{"formula": "orthorhombic CaMg6", "sg": "Pnma, no. 62", "xc": "DFT (r2SCAN)", "zz component of the Ca electric-field-gradient tensor in its principal axis system [×10²¹ V/m²]": 0.23, "ηQ(Ca)": 0.58, "magnitude of the Ca quadrupole coupling constant [MHz]": 0.227, "frequency of the uppermost Ca NQR line [MHz]": 0.047}
{"formula": "tetragonal InRu2Y2", "sg": "P4/mbm, no. 127", "xc": "DFT (r2SCAN)", "zz component of the In electric-field-gradient tensor in its principal axis system [×10²¹ V/m²]": 16.5, "ηQ(In)": 0.00, "magnitude of the In quadrupole coupling constant [MHz]": 307, "frequency of the uppermost In NQR line [MHz]": 51.2}
{"formula": "rhombohedral CrCsF6", "sg": "R-3m, no. 166", "xc": "r2SCAN+U", "zz component of the Cs electric-field-gradient tensor in its principal axis system [×10²¹ V/m²]": 1.82, "ηQ(Cs)": 0.00, "magnitude of the Cs quadrupole coupling constant [MHz]": 0.151, "frequency of the uppermost Cs NQR line [MHz]": 0.032, "zz component of the Cr electric-field-gradient tensor in its principal axis system [×10²¹ V/m²]": -12.5, "ηQ(Cr)": 0.00}
{"formula": "hexagonal AlFeS7Y3", "sg": "P63, no. 173", "xc": "DFT (r2SCAN)", "zz component of the Y electric-field-gradient tensor in its principal axis system [×10²¹ V/m²]": -5.90, "ηQ(Y)": 0.06, "zz component of the Fe electric-field-gradient tensor in its principal axis system [×10²¹ V/m²]": 15.4, "ηQ(Fe)": 0.11, "zz component of the Al electric-field-gradient tensor in its principal axis system [×10²¹ V/m²]": -0.23, "ηQ(Al)": 0.36}
{"formula": "Ti3BBi", "sg": "Cmcm", "xc": "DFT (r2SCAN)", "zz component of the B electric-field-gradient tensor in its principal axis system [×10²¹ V/m²]": 0.23, "ηQ(B)": 0.01, "magnitude of the B quadrupole coupling constant [MHz]": 0.229, "frequency of the uppermost B NQR line [MHz]": 0.114, "zz component of the Bi electric-field-gradient tensor in its principal axis system [×10²¹ V/m²]": -24.3, "ηQ(Bi)": 0.90}
{"formula": "orthorhombic InPt3Sn2Y3", "sg": "Amm2, no. 38", "xc": "DFT (r2SCAN)", "zz component of the In electric-field-gradient tensor in its principal axis system [×10²¹ V/m²]": -6.13, "ηQ(In)": 0.16, "magnitude of the In quadrupole coupling constant [MHz]": 114, "frequency of the uppermost In NQR line [MHz]": 19.0, "zz component of the Sn electric-field-gradient tensor in its principal axis system [×10²¹ V/m²]": -7.34, "ηQ(Sn)": 0.09}
{"formula": "hexagonal Ge4LaRh6", "sg": "P-6m2, no. 187", "xc": "DFT (r2SCAN)", "zz component of the La electric-field-gradient tensor in its principal axis system [×10²¹ V/m²]": -5.19, "ηQ(La)": 0.00, "magnitude of the La quadrupole coupling constant [MHz]": 25.9, "frequency of the uppermost La NQR line [MHz]": 5.54}
{"formula": "hexagonal Al5Ba", "sg": "P6/mmm, no. 191", "xc": "DFT (r2SCAN)", "zz component of the Ba electric-field-gradient tensor in its principal axis system [×10²¹ V/m²]": 3.35, "ηQ(Ba)": 0.00, "magnitude of the Ba quadrupole coupling constant [MHz]": 19.1, "frequency of the uppermost Ba NQR line [MHz]": 9.57}
{"formula": "tetragonal Pt2ScY2", "sg": "P4/mbm, no. 127", "xc": "DFT (r2SCAN)", "zz component of the Y electric-field-gradient tensor in its principal axis system [×10²¹ V/m²]": -5.40, "ηQ(Y)": 0.93, "zz component of the Sc electric-field-gradient tensor in its principal axis system [×10²¹ V/m²]": 3.72, "ηQ(Sc)": 0.00, "magnitude of the Sc quadrupole coupling constant [MHz]": 19.8, "frequency of the uppermost Sc NQR line [MHz]": 4.24}
{"formula": "CaMn2Al10", "sg": "Cmcm", "xc": "DFT (r2SCAN)", "zz component of the Ca electric-field-gradient tensor in its principal axis system [×10²¹ V/m²]": 0.24, "ηQ(Ca)": 0.01, "magnitude of the Ca quadrupole coupling constant [MHz]": 0.233, "frequency of the uppermost Ca NQR line [MHz]": 0.050, "zz component of the Mn electric-field-gradient tensor in its principal axis system [×10²¹ V/m²]": 1.19, "ηQ(Mn)": 0.79}
{"formula": "monoclinic Au2Ni2Zn3", "sg": "C2/m, no. 12", "xc": "DFT (r2SCAN)", "zz component of the Ni electric-field-gradient tensor in its principal axis system [×10²¹ V/m²]": -0.76, "ηQ(Ni)": 0.43, "magnitude of the Ni quadrupole coupling constant [MHz]": 2.98, "frequency of the uppermost Ni NQR line [MHz]": 1.54}
{"formula": "rhombohedral Mn3Rh3Se8", "sg": "R-3m, no. 166", "xc": "DFT (r2SCAN)", "zz component of the Rh electric-field-gradient tensor in its principal axis system [×10²¹ V/m²]": -2.64, "ηQ(Rh)": 0.74}
{"formula": "monoclinic C8H12MgN2O8", "sg": "P21/c, no. 14", "xc": "r2SCAN+rVV10", "zz component of the N electric-field-gradient tensor in its principal axis system [×10²¹ V/m²]": -8.12, "ηQ(N)": 0.08, "magnitude of the N quadrupole coupling constant [MHz]": 4.01, "frequency of the uppermost N NQR line [MHz]": 3.09, "zz component of the Mg electric-field-gradient tensor in its principal axis system [×10²¹ V/m²]": -0.52, "ηQ(Mg)": 0.76}
{"formula": "NiMn2Fe3(PO4)6", "sg": "P1", "xc": "r2SCAN+U", "zz component of the Ni electric-field-gradient tensor in its principal axis system [×10²¹ V/m²]": 3.77, "ηQ(Ni)": 0.43, "magnitude of the Ni quadrupole coupling constant [MHz]": 14.7, "frequency of the uppermost Ni NQR line [MHz]": 7.60}
{"formula": "tetragonal Pd3Ti2Zn", "sg": "P4mm, no. 99", "xc": "DFT (r2SCAN)", "zz component of the Zn electric-field-gradient tensor in its principal axis system [×10²¹ V/m²]": -2.21, "ηQ(Zn)": 0.00, "magnitude of the Zn quadrupole coupling constant [MHz]": 6.51, "frequency of the uppermost Zn NQR line [MHz]": 1.95}
{"formula": "La2MnRh3Ge4", "sg": "P-4m2", "xc": "DFT (r2SCAN)", "zz component of the La electric-field-gradient tensor in its principal axis system [×10²¹ V/m²]": 4.72, "ηQ(La)": 0.05, "magnitude of the La quadrupole coupling constant [MHz]": 23.5, "frequency of the uppermost La NQR line [MHz]": 5.04, "zz component of the Mn electric-field-gradient tensor in its principal axis system [×10²¹ V/m²]": -0.96, "ηQ(Mn)": 0.82}
{"formula": "orthorhombic AuGe2SiSr2", "sg": "Fmmm, no. 69", "xc": "DFT (r2SCAN)", "zz component of the Ge electric-field-gradient tensor in its principal axis system [×10²¹ V/m²]": 5.28, "magnitude of the Ge quadrupole coupling constant [MHz]": 25.0, "frequency of the uppermost Ge NQR line [MHz]": 4.05, "zz component of the Si electric-field-gradient tensor in its principal axis system [×10²¹ V/m²]": 2.15, "ηQ(Si)": 0.39}
{"formula": "InTe2", "sg": "Cmcm", "xc": "r2SCAN+rVV10", "zz component of the In electric-field-gradient tensor in its principal axis system [×10²¹ V/m²]": 3.78, "ηQ(In)": 0.16, "magnitude of the In quadrupole coupling constant [MHz]": 70.5, "frequency of the uppermost In NQR line [MHz]": 11.7}
{"formula": "tetragonal Cu3PdSc4", "sg": "P4/mmm, no. 123", "xc": "DFT (r2SCAN)", "zz component of the Pd electric-field-gradient tensor in its principal axis system [×10²¹ V/m²]": -1.57, "ηQ(Pd)": 0.00, "magnitude of the Pd quadrupole coupling constant [MHz]": 25.1, "frequency of the uppermost Pd NQR line [MHz]": 7.53}
{"formula": "tetragonal GeScSm", "sg": "I4/mmm, no. 139", "xc": "DFT (r2SCAN)", "zz component of the Sc electric-field-gradient tensor in its principal axis system [×10²¹ V/m²]": -1.17, "ηQ(Sc)": 0.69, "magnitude of the Sc quadrupole coupling constant [MHz]": 6.25, "frequency of the uppermost Sc NQR line [MHz]": 1.27, "zz component of the Ge electric-field-gradient tensor in its principal axis system [×10²¹ V/m²]": -0.87, "ηQ(Ge)": 0.00}
{"formula": "SrPdVO5", "sg": "P-1", "xc": "DFT (r2SCAN)", "zz component of the Sr electric-field-gradient tensor in its principal axis system [×10²¹ V/m²]": 5.12, "ηQ(Sr)": 0.23, "magnitude of the Sr quadrupole coupling constant [MHz]": 37.8, "frequency of the uppermost Sr NQR line [MHz]": 6.27, "zz component of the V electric-field-gradient tensor in its principal axis system [×10²¹ V/m²]": 2.51, "ηQ(V)": 0.87}
{"formula": "orthorhombic CuMg6Ni", "sg": "Amm2, no. 38", "xc": "DFT (r2SCAN)", "zz component of the Cu electric-field-gradient tensor in its principal axis system [×10²¹ V/m²]": -0.85, "ηQ(Cu)": 0.24, "magnitude of the Cu quadrupole coupling constant [MHz]": 4.55, "frequency of the uppermost Cu NQR line [MHz]": 2.30}
{"formula": "tetragonal Cu2La2O11Ra2Ti2", "sg": "P4/mmm, no. 123", "xc": "r2SCAN+U", "zz component of the Ra electric-field-gradient tensor in its principal axis system [×10²¹ V/m²]": 7.83, "ηQ(Ra)": 0.00, "zz component of the Cu electric-field-gradient tensor in its principal axis system [×10²¹ V/m²]": -9.94, "ηQ(Cu)": 0.00, "magnitude of the Cu quadrupole coupling constant [MHz]": 52.9, "frequency of the uppermost Cu NQR line [MHz]": 26.4}
{"formula": "Zr5Ge2Bi2", "sg": "Cmce", "xc": "DFT (r2SCAN)", "zz component of the Ge electric-field-gradient tensor in its principal axis system [×10²¹ V/m²]": 6.69, "ηQ(Ge)": 0.12, "magnitude of the Ge quadrupole coupling constant [MHz]": 31.7, "frequency of the uppermost Ge NQR line [MHz]": 5.28, "zz component of the Bi electric-field-gradient tensor in its principal axis system [×10²¹ V/m²]": 18.1, "ηQ(Bi)": 0.39}